Calculated properties

## Ga₂CoBr₆Cl₂ [C2/m]
r²SCAN+U+rVV10 results
TN: 1.4 K
mean-field transition temperature TMF: 2.0 K
Curie–Weiss θ: -1.9 K
magnon band width: 0.35 meV
maximum spin-wave velocity: 0.26 km s⁻¹
smallest spin wave velocity: 0.17 km s⁻¹

## NbCu₃Se₃S [R3m], at a temperature of 300 K
DFT-r2SCAN results
size of cubic forces relative to harmonic forces in per cent for classical thermal motion: 18
% of heat-carrying phonon scattering from 4ph processes: 12
tunnelling contribution as a percentage of thermal conductivity: 1